Simulation summary

Compound & Symmetry & Theory & Remark & Result \\
\hline
C15 NbCo$_{2}$ & - & r²SCAN+D3 & - & unit cell volume 307.0 Å³; number of atoms in the cell 24 \\
C4 Ni1 Y2 & Ibam & r2SCAN & - & volume of the unit cell (28 atoms) 363.4 Å³ \\
Ba2 O1 & Ibam & r²SCAN+rVV10 & - & unit cell volume 580.7 Å³; number of formula units Z 4 \\
1T-TiSe$_{2}$ & P$\bar{3}$m1 & rev-vdW-DF2 & - & conventional cell volume (Z = 1) 64.18 Å³ \\
CS2 & Pbcn & r²SCAN+D3(BJ) & - & unit cell volume (Z = 4) 316.2 Å³ \\
B3 Cr1 & R$\bar{3}$m & SevenNet-l3i5 (machine-learned potential) & - & unit cell volume (hexagonal axes, 24 atoms) 180.3 Å³ \\
Be1 Cu2 Te4 Ti1 & P$\bar{4}$2m & HSEsol & - & volume of the unit cell 199.9 Å³; number of atoms in the cell 8 \\
Ru3 Zn1 & P$\bar{6}$m2 & r2SCAN & - & volume of the unit cell 54.32 Å³; number of formula units Z 1 \\
In2SeS & Cm & PET-MAD-S 1.6+D3(BJ) (machine-learned potential) & - & cell volume 222.1 Å³; number of atoms in the cell 8 \\
Mo2CoNi & I4/mmm & PBEsol & - & unit cell volume (8 atoms) 101.1 Å³ \\
Sb1 Sc1 Te1 & P4/nmm & PBEsol & - & conventional cell volume 155.1 Å³; number of atoms in the cell 6; volume per atom 25.86 Å³ \\
Fe1 Mn1 Sn4 & I422 & r2SCAN & doubtful & cell volume V (Z = 2) 240.6 Å³ \\
Pd1 Pt6 V1 & P4/mmm & PBEsol & - & unit cell volume (8 atoms) 116.9 Å³; volume per atom 14.61 Å³ \\
As1 Sb1 Se3 & Pnma & HSE06+D3 & - & unit-cell volume (20 atoms) 484.0 Å³ \\
In1 P1 Se1 Zn1 & R3m & PBEsol & - & cell volume V (hexagonal axes, Z = 3) 288.7 Å³ \\
Cu2 Pb1 Te3 & Cm & r2SCAN & - & unit-cell volume (12 atoms) 357.4 Å³ \\
As4 Rh1 Si4 & P1 & r2SCAN & - & unit cell volume 172.8 Å³; number of formula units Z 1 \\
Pb1 Sn9 & C2 & PBE+D3(BJ) & - & unit cell volume 568.8 Å³; number of atoms in the cell 20 \\
As1 N2 O2 Sb1 & P1 & LDA & doubtful: it relaxed to a cell whose proportions differ from the given one's by over 8% & cell volume V (Z = 1) 96.71 Å³ \\
Ru3 Ta1 & Pm$\bar{3}$m & vdW-DF2 & - & unit-cell volume (4 atoms) 63.69 Å³ \\
Cs1 Se2 Tl1 & C2/c & r2SCAN & - & unit cell volume 632.6 Å³; number of formula units Z 4 \\
Y2CuZnAs2O2 & P-4m2 & PBEsol & - & unit cell volume 130.5 Å³; number of formula units Z 1; volume per atom 16.31 Å³ \\
Ag3 Sr1 & R$\bar{3}$m & MACE-MPA-0 (machine-learned potential) & - & cell volume (hexagonal axes, Z = 3) 311.1 Å³ \\
Se2 Ta1 & R$\bar{3}$m & rVV10 & - & unit cell volume (hexagonal axes, Z = 3) 208.6 Å³; volume per atom 23.18 Å³ \\